Computed values

Calculations on tetragonal Mg2GeSe4 (I-42m) with HSE06 yield a volume of the unit cell of 390.0 Å³ and a number of formula units Z of 2. With r²SCAN, we obtain for monoclinic ordered Sn0.4375Ge0.375Si0.1875 (Pm) a volume of the unit cell of 435.8 Å³, a number of atoms in the cell of 16 and a volume per atom of 27.24 Å³. With GGA-PBEsol, we obtain for tetragonal La2AuO4 (I4/mmm) a volume of the unit cell of 210.3 Å³ and a number of atoms in the cell of 14. Calculations on monoclinic FeCo3Ru4Ni6 (Pm) with HSE06 (remark: doubtful: the cell isn't fully relaxed) yield a volume of the unit cell (14 atoms) of 174.7 Å³ and a volume per atom of 12.48 Å³. With GGA-PBEsol, we obtain for tetragonal MgAl2Se4 (I-4) a volume of the unit cell of 349.6 Å³ and a number of atoms in the cell of 14. Calculations on tetragonal Ti2Nb2Co5Ni (P4/mmm) with GGA-PBE yield a volume of the unit cell of 132.4 Å³ and a number of atoms in the cell of 10. Calculations on rhombohedral YPt2Al (R-3m) with GGA-PBEsol yield a volume of the unit cell (hexagonal axes, Z = 3) of 222.9 Å³. With r²SCAN+U, we obtain for orthorhombic CsTiVF6 (Imma) a volume of the unit cell of 594.0 Å³ and a number of atoms in the cell of 36. With r²SCAN, we obtain for Hf2Zr3Ti3Si8 (Pmm2) a volume of the unit cell of 269.1 Å³ and a number of formula units Z of 1. With r²SCAN+rVV10, we obtain for triclinic ScAs3Se6 (P-1) a volume of the unit cell of 488.4 Å³ and a number of formula units Z of 2. Calculations on orthorhombic IrSi with r²SCAN yield a volume of the unit cell (8 atoms) of 113.5 Å³. With GGA-PBEsol, we obtain for TaNbP2 (Pc) a volume of the unit cell of 124.1 Å³ and a number of formula units Z of 2.